DFT results

[r²SCAN+rVV10] monoclinic K3Pu2ZrTe6 (space group C2/m): density of states effective mass for electrons = 5.3 m0, N_C (300 K) = 3e+20 cm⁻³, energy offset of the next same-spin conduction band = 0.01 eV, hole effective mass m_p* = 24 m0, m_h* (DOS) = 11 m0, valence band effective density of states N_v at room temperature = 9.7e+20 cm⁻³
[DFT-r2SCAN] orthorhombic BaCuMg2S4 (space group Cmcm): magnitude of the Cu quadrupole coupling constant = 17.6 MHz, highest Cu NQR frequency = 9.64 MHz, principal EFG component V_zz at the Mg site = 0.60 ×10²¹ V/m², Mg-site field-gradient asymmetry parameter = 0.17, magnitude of the Mg quadrupole coupling constant = 2.91 MHz, highest Mg NQR frequency = 0.868 MHz
[r²SCAN+rVV10 with HSE06 band edges] BaB2Se6 (001) [Cmce] deposited on InP (100) [F-43m]: band offset VBM(BaB2Se6) − VBM(InP) = -1.32 eV, band offset CBM(BaB2Se6) − CBM(InP) = -0.113 eV
[DFT-PBEsol] hexagonal CoNb3S6 (space group P6_322): density of states N(E) averaged over approximately E_F ± 0.4 eV = 0.505 states/eV per atom
[r²SCAN+rVV10] triclinic C12H12CdN12 (space group P-1), (001) face, top layer N, then C (out of CH) and C, from the bulk band edges: surface ionization potential (IP) = 7.50 eV
[DFT-r2SCAN] tetragonal SrPd4SnP2 (space group P4/mmm): avg. Bader charge (Sr) = 1.41 e, avg. Bader charge (Pd) = -0.32 e, avg. Bader charge (Sn) = 0.69 e, avg. Bader charge (P) = -0.42 e
[DFT-r2SCAN] tetragonal ZrNbNi2Ge4 (space group P4mm): principal EFG component V_zz at the Zr site = -1.34 ×10²¹ V/m², Zr-site field-gradient asymmetry parameter = 0.00, magnitude of the Zr quadrupole coupling constant = 5.71 MHz, highest Zr NQR frequency = 1.71 MHz, principal EFG component V_zz at the Nb site = -4.61 ×10²¹ V/m², Nb-site field-gradient asymmetry parameter = 0.00
[DFT-HSE06] triclinic RbAg5Cl8 (space group P-1): calculated band gap = 0.51 eV
[WC] rhombohedral Mg2ZrSnO6 (space group R3) (remark: doubtful): harmonic average of the effective mass of holes over crystal directions = 2.864 m0
[DFT-r2SCAN] cubic MgPdAs (space group F-43m): calculated band gap = 0.00 eV
[DFT-r2SCAN] tetragonal Zr3GeO8 (space group I-42m), (110) in-plane biaxial strain of +2%, no out-of-plane cell relaxation: lowest zone-centre optic mode frequency (negative when imaginary) = 111.8 1/cm, average ε_∞ = 4.802, direction-averaged n(0) = 2.191
[r²SCAN+U] Rb2PuHCl6 (space group P-1): valence band edge splitting ΔE_v between spin channels = 1.55 eV, spin splitting between the conduction band edges = 1.65 eV
[DFT-r2SCAN] β-Si3N4 (space group P6_3/m), nearest-neighbor O(N)–C(N) pair: lowest total energy found for defects 4.03 Å apart minus that of the nearest pair in the 0 charge state = 0.35 eV
[DFT-r2SCAN] L12 PtCu3, Co(Pt), 1/8 substitution (remark: doubtful): total magnetic moment per cell = 1.944 Bohr magnetons
[DFT-r2SCAN] Sb–InAlAs2 (110) interface: interface energy = 0.631 J/m2
[HSEsol] monoclinic Rb2NaInI2Cl2 (space group P2/m) (remark: doubtful): harmonic average of the effective mass of holes over crystal directions = 1.469 m0
[an optimally tuned hybrid with spin-orbit coupling] stannite Cu2BeSnS4: calculated band gap = 1.28 eV
[r²SCAN+U] monoclinic MnAsO4 (space group Cc): density of states effective mass for electrons = 4.8 m0, N_C (300 K) = 2.6e+20 cm⁻³, energy offset of the next same-spin conduction band = 0.00 eV, exchange splitting between the conduction band minima of the two spin channels = 0.26 eV, hole effective mass m_p* = 2.5 m0, m_h* (DOS) = 2.7 m0
[DFT-r2SCAN] orthorhombic Ho2Ru3Ge5 (space group Ibam): G-modulus = 76.8 GPa, modulus of elasticity = 197 GPa, Poisson's ratio = 0.28, density = 9.53 g/cm^3, bulk modulus B = 151 GPa, Ranganathan–Ostoja-Starzewski anisotropy index = 0.13
[r²SCAN+D3(BJ)] Te2Se, two-dimensional (2D) nanosheet, 2L, parallel, top-layer Te over bottom-layer Se: adhesion energy between the two layers = 0.206 J/m2
[optB88-vdW] orthorhombic ordered W0.75Mo0.25Se1.5Te0.5 (space group Pmm2) (remark: doubtful): electron effective mass = 0.62 m0
[DFT-PBEsol] rhombohedral Co4NiCu3 (space group R-3m), (10-10)-plane biaxial strain: +0.5%: calculated band gap = 0.00 eV
[DFT-PBEsol] tetragonal WPt2Cu (space group P4/mmm): mean atomic volume = 14.2 Å^3/atom
[DFT-r2SCAN] orthorhombic Cs4CI3 (space group Cmmm): net magnetic moment μ = 0.00 μB per atom
[DFT-r2SCAN] tetragonal Zr4CoZn3 (space group P4/mmm) (remark: metallic, and in good metals electrons carry most of the heat): Pugh's ratio B/G = 2.34, longitudinal elastic wave velocity (v_l) = 5.08 km/s, S-wave velocity V_S = 2.65 km/s, mean sound speed = 2.97 km/s, θ_D = 338 K, glass limit of κ_lat = 0.84 W/m-K
[r²SCAN+rVV10] Mo (110) coating on MoN (10−10) (δ-MoN structure): ideal work of separation = 4.04 J/m2, work of adhesion (lesser of the work of separation and twice the metal surface energy) = 4.04 J/m2, θ_c = 78.6 deg, interfacial distance = 1.62 angstrom
[r²SCAN+rVV10] NiAl (110) [Pm-3m]/Ag3AsSe3 (11-20) [R3c]: closest atomic contact across the interface = 2.37 angstrom, interfacial dipole = 0.135 eV
[r²SCAN + SOC] LaCuS2 (space group P21/c): conductivity-to-relaxation-time ratio (undoped, most conductive direction, 900 K) = 0.00053 ×10¹⁸ per Ω m s, electrical conductivity divided by relaxation time (undoped, second-best conducting axis, 900 K) = 0.00046 ×10¹⁸ per Ω m s, σ/τ (no doping, third principal direction, T = 900 K) = 0.00025 ×10¹⁸ per Ω m s
[DFT-r2SCAN] monoclinic ordered NiGe0.25Si0.75 (space group P2_1/m), (100) face, top layer half a layer of Ni, then 2 Si: WF = 4.85 eV
[r²SCAN+SOC] orthorhombic PbZrO3 (space group Amm2), uniaxial [001] strain of +1.5%, laterally clamped: calculated min. direct gap = 3.155 eV
[r²SCAN+rVV10] MgMnFeS3 (space group P4/nmm): mean atomic volume = 17.5 Å^3/atom
[DFT-PBEsol] Fe2Pd6Ag (space group C2/m): lowest zone-centre optic mode frequency (negative when imaginary) = 82.29 1/cm